compound; space group; case; theory; remark; result
rhombohedral MnRu3Si4; R3; -; PBEsol; the magnetic order is undecided; "site magnetic moment (max.) 0.66 μB; spontaneous magnetization 0.08 T; magnitude of the spin polarisation of the Fermi-level density of states 30 %; energy of the lowest non-ferromagnetic order relative to the ferromagnetic state 0.0 meV per magnetic atom"
cubic Ti2TaMo; F-43m; -; r²SCAN; -; "average volume of titanium atoms by Bader partitioning 11.8 Å³; average volume of tantalum atoms by Bader partitioning 20.7 Å³; average volume of molybdenum atoms by Bader partitioning 23.2 Å³"
(010)-oriented triclinic LaCuW2O8 surface; P-1; top layer O, then O; r²SCAN; -; outward relaxation of surface O atoms relative to the slab center 0.16 Å
HfMoN; P4/nmm; -; r2SCAN, from the optical spectrum; -; free-carrier plasma energy 4.97 eV
monoclinic Pb6Se5; C2/m; -; r2SCAN+rVV10; -; "average volume of lead atoms by Bader partitioning 29.0 Å³; average volume of selenium atoms by Bader partitioning 31.0 Å³"
orthorhombic La3NiGa10; Pmmm; -; r²SCAN; -; heat of formation -0.7 eV atom⁻¹
amorphous B55N23H22 at 2.413 g/cm³; -; -; r2SCAN+rVV10; a learned potential made the glass; "ion-clamped dielectric constant 7.02; static dielectric constant κ 10.2"
trigonal Ca3SrTa2O9; P-3m1; -; r²SCAN; -; heat of formation -3.1 eV atom⁻¹